Computed values

crystal, space group, system, method, result
NiAs-type NiTe, P63/mmc, "(10-10) surface, ending in Te over 2 Ni", r2SCAN meta-GGA, WF 4.79 eV
orthorhombic Ta₂CoRh₅, Pbam, -, r2SCAN meta-GGA, Co-projected spin moment magnitude from a calculation with spin-orbit coupling 1.72 μ_B
cubic Ti₃TaRe₄, Im3̄m, -, r2SCAN meta-GGA, modulus of rigidity 106 GPa; tensile modulus 279 GPa
anti-bixbyite Zn₃N₂, -, p-type conduction, HSE06+SOC, S at carrier concentration 1e+18 cm⁻³ and T = 300 K 640 μV K⁻¹; S at carrier concentration 1e+19 cm⁻³ and T = 300 K 442 μV K⁻¹; S at carrier concentration 1e+20 cm⁻³ and T = 300 K 247 μV K⁻¹; S at carrier concentration 1e+21 cm⁻³ and T = 300 K 83 μV K⁻¹